Simulation summary

NaSi2N3 (space group #36)
functional: r²SCAN
computed energy gap: 4.94 eV

sphalerite ZnSe, -2% biaxial strain parallel to (001)
functional: HSE06@PBE
computed energy gap: 2.40 eV
lab value: unstrained ZnSe (F-43m): band gap 2.7 eV (bulk)

InLa2Ge2(110) surface (space group #127)
functional: PBE
workfunction: 3.24 eV

Mn3Br5 (space group #6)
functional: r2SCAN+U
computed minimum direct band gap: 2.05 eV